We ran DFT (r2SCAN) on Ga2Zn7Ag2 in No. 12 and found that its dNN(Zn–Ga) is 2.60 angstrom, its smallest zinc–zinc separation d_min is 2.60 angstrom and its dNN(Ag–Zn) is 2.64 angstrom. We ran hybrid DFT (HSE06) on CsGdCr2O8 in P-3m1 and found that its calculated smallest valence-to-conduction band separation at the same k-point is 4.05 eV. When Sn2RuY5 in No. 62 is calculated with DFT (r2SCAN), the per-atom electron population of the occupied Y(4d) states is 2.0, the band center ε_4d − EF of occupied Y states is -1.80 eV, the per-atom electron population of the occupied Ru(4d) states is 7.6, the band center ε_4d − EF of occupied Ru states is -2.05 eV, the per-atom electron population of the occupied Sn(5s) states is 1.3 and the band center ε_5s − EF of occupied Sn states is -7.47 eV. When GaAl4As5 in I-4 is calculated with DFT (r2SCAN), the calculated bandgap is 1.81 eV. When NiRh5 in No. 65 (on the lattice of Rh5Pt) is calculated with HSEsol, the D(E) averaged from about 0.2 eV below to about 0.2 eV above EF is 0.699 states/eV per atom, the spin polarization near the Fermi level is -8.49 % and the maximum local spin moment is 1.222 Bohr magnetons. We ran r2SCAN shifted to the HSE06 gap on SnRh2Tl2O6 in No. 12 and found that its n (λ = 589 nm, E at 30° to c) is 2.60, its index of refraction along b at a wavelength of 589 nm is 2.85 and its index of refraction at 589 nm along a principal axis tilted 12° from a is 3.10. When AgPd3 in No. 12 is calculated with DFT-PBEsol, the cell volume per atom is 15.0 A^3/atom. When Eu at the Hf position in amorphous hafnium-oxygen (33.3 at.% Hf and 66.7 at.% O) (mean over sites) is calculated with hybrid DFT (HSE06) (remark: this method failed its lab check; a learned potential made the glass), the trap level Et − Ev (0/-) is 1.01 eV, the trap depth Ec − Et (0/-) is 4.64 eV, the trap level Et − Ev (-/2-) is 4.25 eV and the trap depth Ec − Et (-/2-) is 1.40 eV. We ran DFT (r2SCAN) on a neutral Al-site vacancy in AlNb4C3 in No. 194 (Al-rich) and found that its unrelaxed defect formation energy is 2.28 eV and its total magnetic moment change ΔM is 0.0 Bohr magnetons. We ran r2SCAN+U shifted to the HSE06 gap on strontium cobalt tungstate in No. 12 and found that its long-wavelength refractive index is 2.15, its high-frequency dielectric constant is 4.62, its index of refraction n for 589 nm light is 2.23, its long-wavelength refractive-index anisotropy is 0.012, its birefringence Δn at 589 nm is 0.013 and its Abbe's number is 19. When Se in place of Si at the interface of TiSi(001) on Si(111) (1.95×10¹⁴ per cm²) is calculated with hybrid DFT (HSE06) (remark: a lone dopant may differ; an idealized interface; the same calculation in r2SCAN failed its lab check), the ΔφBn, doped minus clean interface is -0.16 eV. When La2Zn4GeSi3 in P-4m2 is calculated with DFT (r2SCAN), the CIE L* is 81, the CIELAB a* is 1, the CIELAB b* (+ yellow, − blue) is 0.00 and the chroma in the CIE L*a*b* colour space is 1. We ran r2SCAN+rVV10 on Au2TeS in No. 8 and found that its lattice vibrational free energy at 50 K is 25 meV per atom, its lattice vibrational free energy at 100 K is 17 meV per atom, its lattice vibrational free energy at 200 K is -10 meV per atom, its lattice vibrational free energy at 298 K is -49 meV per atom, its lattice vibrational free energy at 600 K is -210 meV per atom and its lattice vibrational free energy at 1000 K is -484 meV per atom. When La3LuO6 in P3m1 (+2.4% uniaxial strain along [0001]) is calculated with hybrid DFT (HSE06), the calculated bandgap is 5.33 eV. We ran DFT (r2SCAN) on SnGa2Ir2Li in No. 194 and found that its compression modulus is 147 GPa. When silicon ditelluride in No. 140 is calculated with WC (remark: doubtful), the D(E) averaged from about 0.2 eV below to about 0.2 eV above EF is 0.428 states/eV per atom. We ran r2SCAN+U on UMnSr2O6 in No. 14 (at 600 K) and found that its size of cubic forces relative to harmonic forces in per cent for classical thermal motion is 21, its % of heat-carrying phonon scattering from 4ph processes is 14 and its tunnelling contribution as a percentage of thermal conductivity is 32. We ran r2SCAN + spin-orbit coupling on InF in P4/nmm (remark: The undoped crystal's own electrons and holes change the coefficient by 10 μV/K or more up to 10²¹ per cm³ at 300 K, up to 10²¹ at 600 K and up to 10²¹ at 900 K, and the second set's often at heavier doping and lower temperature too. Those values, of which some even have their sign reversed, hang on the overlap, and on giving electrons and holes the same relaxation time. r2SCAN can close a real gap. HSE06 gives these bands no gap) and found that its undoped conductivity σ divided by scattering time τ at 300 K is 110 ×10¹⁸ per Ω m s, its undoped conductivity σ divided by scattering time τ at 600 K is 110 ×10¹⁸ per Ω m s and its undoped conductivity σ divided by scattering time τ at 900 K is 110 ×10¹⁸ per Ω m s. We ran r2SCAN+rVV10 on In4As3Te in I-42m and found that its shear modulus is 9.3 GPa, its tensile modulus is 26.0 GPa, its ν is 0.41, its volumetric mass density is 5.43 g/cc, its bulk modulus −V(∂P/∂V) is 46.4 GPa and its universal anisotropy index (5G_V/GR + KV/KR − 6) is 0.02. When Al4Mn3YO12 in No. 204 is calculated with r2SCAN+U, the Bader partial charge averaged over Y sites is 2.25 e, the Bader partial charge averaged over Mn sites is 1.82 e, the Bader partial charge averaged over Al sites is 2.59 e and the Bader partial charge averaged over O sites is -1.51 e. We ran DFT-PBEsol on CaYPt4Sn2 in P-6m2 and found that its lowest zone-centre optic mode frequency (negative when imaginary) is 54.89 cm-1. When scandium(III) telluride in No. 11 is calculated with r2SCAN + spin-orbit coupling (remark: The undoped crystal's own electrons and holes change the coefficient by 10 μV/K or more up to 10¹⁸ per cm³ at 300 K, up to 10¹⁹ at 600 K and up to 10²⁰ at 900 K, and the second set's often at heavier doping and lower temperature too. Those values hang on the gap, and on giving electrons and holes the same relaxation time. r2SCAN usually makes a gap too narrow. HSE06 gives these bands a gap of 0.56 eV), the S (undoped, third-best conducting axis, 300 K) is 298 uV/K, the S (undoped, third-best conducting axis, 600 K) is 252 uV/K and the S (undoped, third-best conducting axis, 900 K) is 221 uV/K. When La on Sc's site in BaLa2Sc2O7 in P42/mnm (in the growth that favours it most) is calculated with r2SCAN with HSE06 band edges, the energy of formation for net charge +2 with the electron chemical potential at the VBM is 0.72 eV, the energy of formation for net charge +1 with the electron chemical potential at the VBM is 0.74 eV and the energy of formation for net charge 0 with the electron chemical potential at the VBM is 1.49 eV. We ran r2SCAN+rVV10 on ZnHgSe2 in No. 8 (at 300 K) and found that its wavenumber below which vibrational modes carry 50% of the heat current is 43 cm-1 and its wavenumber below which vibrational modes carry 90% of the heat current is 98 cm-1. We ran DFT (r2SCAN) on Rb2AgGaF6 in Fm-3m and found that its cell volume per atom is 15.9 A^3/atom. When cubic CsF(100) with a tetragonal AlInAs2(001) [zincblende (100)] overlayer is calculated with r2SCAN+rVV10 with HSE06 band edges, the valence band offset ΔEv (positive if lower in CsF) is 4.34 eV and the conduction band offset ΔEc (positive if lower in CsF) is -1.60 eV. We ran DFT (r2SCAN) on IrRu2LaB2 in No. 65 (remark: metallic, and in good metals electrons carry most of the heat) and found that its B/G is 1.96, its vl is 5.88 km s⁻¹, its speed of sound (transverse waves) is 3.24 km s⁻¹, its average acoustic velocity is 3.61 km s⁻¹, its Debye temp. is 450 K and its minimum lattice thermal conductivity is 1.2 W m⁻¹ K⁻¹. When ZnSc3H4 in No. 123 is calculated with DFT (r2SCAN), the cell volume per atom is 11.4 A^3/atom. When C6Cl2N2S4 in No. 14 (-1.2% biaxial strain in the (001) plane) is calculated with DD-PBE0, the calculated minimum direct band gap is 2.073 eV. We ran DFT (r2SCAN) on Pt2La2GeAs in No. 187 and found that its Bader volume averaged over La sites is 21.2 Å3, its Bader volume averaged over Pt sites is 25.6 Å3, its Bader volume averaged over Ge sites is 21.0 Å3 and its Bader volume averaged over As sites is 22.1 Å3. We ran DFT-PBEsol on the (010) GaIn4P4Sb surface in No. 44 (6.3 Å film) and found that its γ_surf is 0.66 J/m^2. We ran r2SCAN+rVV10 on NdRbTe4 in No. 125 and found that its avg. on-site spring constant k of Rb is 27 N/m, its avg. on-site spring constant k of Nd is 104 N/m and its avg. on-site spring constant k of Te is 81 N/m.